First-principles data

Crystal  Symmetry  Functional  Result
Mg$_4$GaAl  Amm2, orthorhombic  r2SCAN  distance to the convex hull 64 meV per atom; cohesive energy of the solid 2.24 eV per atom; DOS at E$_F$ 0.35 per eV per atom; bare electronic specific heat coefficient γ 4.92 mJ/(mol K²); crystallographic density D$_x$ 2.70 g/cc
MnFe$_2$Ni$_9$  P4/mmm, tetragonal  r2SCAN  distance to the convex hull 0.0 meV per atom; cohesive energy of the solid 4.70 eV per atom; DOS at E$_F$ 0.46 per eV per atom; bare electronic specific heat coefficient γ 13.1 mJ/(mol K²); crystallographic density D$_x$ 8.77 g/cc
YGaSn  P3m1, trigonal  r2SCAN  distance to the convex hull 81 meV per atom; cohesive energy of the solid 4.03 eV per atom; DOS at E$_F$ 0.05 per eV per atom; bare electronic specific heat coefficient γ 0.33 mJ/(mol K²); crystallographic density D$_x$ 6.31 g/cc; formation energy E$_f$ calculated with spin–orbit coupling (SOC) -0.626 eV per atom
LaYPdAu  F-43m, cubic  r2SCAN  distance to the convex hull 102 meV per atom; cohesive energy of the solid 4.70 eV per atom; DOS at E$_F$ 0.74 per eV per atom; bare electronic specific heat coefficient γ 7.00 mJ/(mol K²); crystallographic density D$_x$ 9.13 g/cc; formation energy E$_f$ calculated with spin–orbit coupling (SOC) -0.820 eV per atom
Y$_3$PdPtAgIn$_3$  P-6, hexagonal  r2SCAN  distance to the convex hull 0.0 meV per atom; cohesive energy of the solid 4.44 eV per atom; DOS at E$_F$ 0.48 per eV per atom; bare electronic specific heat coefficient γ 10.26 mJ/(mol K²); crystallographic density D$_x$ 8.52 g/cc; formation energy E$_f$ calculated with spin–orbit coupling (SOC) -0.857 eV per atom
V6MoRh5  P2/m  r2SCAN  distance to the convex hull 77 meV per atom; cohesive energy of the solid 5.39 eV per atom; DOS at E$_F$ 0.74 per eV per atom; bare electronic specific heat coefficient γ 20.8 mJ/(mol K²); crystallographic density D$_x$ 9.26 g/cc
FeTa$_2$S$_6$  C2/m, monoclinic  r²SCAN+rVV10  distance to the convex hull 53 meV per atom; cohesive energy of the solid 5.39 eV per atom; DOS at E$_F$ 0.14 per eV per atom; bare electronic specific heat coefficient γ 2.97 mJ/(mol K²); crystallographic density D$_x$ 5.85 g/cc; formation energy E$_f$ calculated with spin–orbit coupling (SOC) -0.938 eV per atom
V$_6$CuAl$_5$  Immm, orthorhombic  r2SCAN  distance to the convex hull 0.0 meV per atom; cohesive energy of the solid 4.48 eV per atom; DOS at E$_F$ 0.27 per eV per atom; bare electronic specific heat coefficient γ 7.6 mJ/(mol K²); crystallographic density D$_x$ 4.88 g/cc
LaY$_2$Mg$_9$  R-3m, rhombohedral  r2SCAN  distance to the convex hull 17 meV per atom; cohesive energy of the solid 2.40 eV per atom; DOS at E$_F$ 0.80 per eV per atom; bare electronic specific heat coefficient γ 22.6 mJ/(mol K²); crystallographic density D$_x$ 2.83 g/cc
Ni$_3$SnSe$_2$S$_2$  C2, monoclinic  r2SCAN  distance to the convex hull 109 meV per atom; cohesive energy of the solid 3.86 eV per atom; DOS at E$_F$ 0.35 per eV per atom; bare electronic specific heat coefficient γ 6.56 mJ/(mol K²); crystallographic density D$_x$ 5.46 g/cc; formation energy E$_f$ calculated with spin–orbit coupling (SOC) -0.333 eV per atom
CaScCo$_4$  F-43m, cubic  r2SCAN  distance to the convex hull 127 meV per atom; cohesive energy of the solid 4.18 eV per atom; DOS at E$_F$ 1.18 per eV per atom; bare electronic specific heat coefficient γ 16.62 mJ/(mol K²); crystallographic density D$_x$ 6.09 g/cc
Y$_6$TeSe$_3$S$_2$  C2/m, monoclinic  r2SCAN  distance to the convex hull 55 meV per atom; cohesive energy of the solid 5.36 eV per atom; DOS at E$_F$ 0.45 per eV per atom; bare electronic specific heat coefficient γ 12.6 mJ/(mol K²); crystallographic density D$_x$ 5.56 g/cc; formation energy E$_f$ calculated with spin–orbit coupling (SOC) -1.984 eV per atom
Mg$_3$Ag$_4$Sn$_2$  C2/m, monoclinic  r2SCAN  distance to the convex hull 105 meV per atom; cohesive energy of the solid 2.62 eV per atom; DOS at E$_F$ 0.25 per eV per atom; bare electronic specific heat coefficient γ 5.22 mJ/(mol K²); crystallographic density D$_x$ 6.50 g/cc; formation energy E$_f$ calculated with spin–orbit coupling (SOC) -0.050 eV per atom
Ti$_4$Nb$_4$Rh  I4/mmm, tetragonal  r2SCAN  distance to the convex hull 40 meV per atom; cohesive energy of the solid 5.73 eV per atom; DOS at E$_F$ 1.47 per eV per atom; bare electronic specific heat coefficient γ 31.14 mJ/(mol K²); crystallographic density D$_x$ 7.30 g/cc
Ir$_2$TaSi  Cmcm, orthorhombic  r2SCAN  distance to the convex hull 69 meV per atom; cohesive energy of the solid 7.46 eV per atom; DOS at E$_F$ 0.35 per eV per atom; bare electronic specific heat coefficient γ 3.28 mJ/(mol K²); crystallographic density D$_x$ 16.76 g/cc; formation energy E$_f$ calculated with spin–orbit coupling (SOC) -0.729 eV per atom
CsSn$_3$Cl$_8$  Cm, monoclinic  r²SCAN+rVV10  distance to the convex hull 124 meV per atom; cohesive energy of the solid 3.15 eV per atom; DOS at E$_F$ 0.15 per eV per atom; bare electronic specific heat coefficient γ 4.2 mJ/(mol K²); crystallographic density D$_x$ 3.21 g/cc; formation energy E$_f$ calculated with spin–orbit coupling (SOC) -1.337 eV per atom
SrCaRh$_4$  F-43m, cubic  r2SCAN  distance to the convex hull 18 meV per atom; cohesive energy of the solid 4.62 eV per atom; DOS at E$_F$ 1.21 per eV per atom; bare electronic specific heat coefficient γ 17.10 mJ/(mol K²); crystallographic density D$_x$ 8.16 g/cc
Pt2AuZn8  Immm  r2SCAN  distance to the convex hull 32 meV per atom; cohesive energy of the solid 2.76 eV per atom; DOS at E$_F$ 0.25 per eV per atom; bare electronic specific heat coefficient γ 6.4 mJ/(mol K²); crystallographic density D$_x$ 11.18 g/cc; formation energy E$_f$ calculated with spin–orbit coupling (SOC) -0.334 eV per atom
MnRhTiSe$_4$  Cm, monoclinic  r2SCAN  distance to the convex hull 39 meV per atom; cohesive energy of the solid 4.27 eV per atom; DOS at E$_F$ 0.30 per eV per atom; bare electronic specific heat coefficient γ 4.97 mJ/(mol K²); crystallographic density D$_x$ 6.25 g/cc
Hf$_3$Ni$_{12}$Sn  P4/mmm, tetragonal  r2SCAN  distance to the convex hull 12 meV per atom; cohesive energy of the solid 5.28 eV per atom; DOS at E$_F$ 0.10 per eV per atom; bare electronic specific heat coefficient γ 3.8 mJ/(mol K²); crystallographic density D$_x$ 11.22 g/cc; formation energy E$_f$ calculated with spin–orbit coupling (SOC) -0.401 eV per atom
Ba8Ag3Au2  Cmmm  r2SCAN  distance to the convex hull 48 meV per atom; cohesive energy of the solid 2.78 eV per atom; DOS at E$_F$ 0.92 per eV per atom; bare electronic specific heat coefficient γ 28.1 mJ/(mol K²); crystallographic density D$_x$ 5.78 g/cc; formation energy E$_f$ calculated with spin–orbit coupling (SOC) -0.342 eV per atom
La$_2$YCu$_6$  P6/mmm, hexagonal  r2SCAN  distance to the convex hull 15 meV per atom; cohesive energy of the solid 4.12 eV per atom; DOS at E$_F$ 0.62 per eV per atom; bare electronic specific heat coefficient γ 13.14 mJ/(mol K²); crystallographic density D$_x$ 6.98 g/cc
Zr$_5$Sn$_3$Se  P6$_3$/mcm, hexagonal  r2SCAN  distance to the convex hull 0.0 meV per atom; cohesive energy of the solid 5.41 eV per atom; DOS at E$_F$ 0.36 per eV per atom; bare electronic specific heat coefficient γ 7.65 mJ/(mol K²); crystallographic density D$_x$ 7.60 g/cc; formation energy E$_f$ calculated with spin–orbit coupling (SOC) -0.887 eV per atom
La$_2$MgN  Imma, orthorhombic  r²SCAN+rVV10  distance to the convex hull 115 meV per atom; cohesive energy of the solid 4.53 eV per atom; DOS at E$_F$ 0.84 per eV per atom; bare electronic specific heat coefficient γ 7.88 mJ/(mol K²); crystallographic density D$_x$ 4.75 g/cc